Within r²SCAN+rVV10, K4Y3SbSe8 (R-3m) is found to have a vibrational free energy (50 K) of 23 meV/atom, a vibrational free energy (100 K) of 18 meV/atom, a vibrational free energy (200 K) of -6 meV/atom, a vibrational free energy (298 K) of -41 meV/atom, a vibrational free energy (600 K) of -193 meV/atom and a vibrational free energy (1000 K) of -455 meV/atom.
BaSrO2 (R-3m) was studied in r2SCAN meta-GGA, where its vibrational free energy (50 K) equals 35 meV/atom, its vibrational free energy (100 K) equals 31 meV/atom, its vibrational free energy (200 K) equals 14 meV/atom, its vibrational free energy (298 K) equals -14 meV/atom, its vibrational free energy (600 K) equals -143 meV/atom and its vibrational free energy (1000 K) equals -371 meV/atom.
Within r2SCAN meta-GGA, MnFeSi (P-62m) is found to have a vibrational free energy (50 K) of 46 meV/atom, a vibrational free energy (100 K) of 45 meV/atom, a vibrational free energy (200 K) of 33 meV/atom, a vibrational free energy (298 K) of 13 meV/atom, a vibrational free energy (600 K) of -91 meV/atom and a vibrational free energy (1000 K) of -286 meV/atom.
Within r²SCAN+rVV10, beta-V2O5 is found to have a vibrational free energy (50 K) of 79 meV/atom, a vibrational free energy (100 K) of 78 meV/atom, a vibrational free energy (200 K) of 71 meV/atom, a vibrational free energy (298 K) of 57 meV/atom, a vibrational free energy (600 K) of -19 meV/atom and a vibrational free energy (1000 K) of -174 meV/atom.
Within r2SCAN meta-GGA, SrAg2GeS4 (I222) is found to have a vibrational free energy (50 K) of 31 meV/atom, a vibrational free energy (100 K) of 25 meV/atom, a vibrational free energy (200 K) of 2 meV/atom, a vibrational free energy (298 K) of -32 meV/atom, a vibrational free energy (600 K) of -178 meV/atom and a vibrational free energy (1000 K) of -430 meV/atom.
Ba4OF6 (P42/nmc) was studied in r2SCAN meta-GGA, where its vibrational free energy (50 K) equals 33 meV/atom, its vibrational free energy (100 K) equals 29 meV/atom, its vibrational free energy (200 K) equals 11 meV/atom, its vibrational free energy (298 K) equals -18 meV/atom, its vibrational free energy (600 K) equals -150 meV/atom and its vibrational free energy (1000 K) equals -383 meV/atom.
ThSiO4 (I41/amd) was studied in r2SCAN meta-GGA, where its vibrational free energy (50 K) equals 79 meV/atom, its vibrational free energy (100 K) equals 78 meV/atom, its vibrational free energy (200 K) equals 70 meV/atom, its vibrational free energy (298 K) equals 55 meV/atom, its vibrational free energy (600 K) equals -25 meV/atom and its vibrational free energy (1000 K) equals -183 meV/atom.
Within r²SCAN+U, CaNiP2O7 (P-1) is found to have a vibrational free energy (50 K) of 91 meV/atom, a vibrational free energy (100 K) of 90 meV/atom, a vibrational free energy (200 K) of 82 meV/atom, a vibrational free energy (298 K) of 69 meV/atom, a vibrational free energy (600 K) of -5 meV/atom and a vibrational free energy (1000 K) of -153 meV/atom.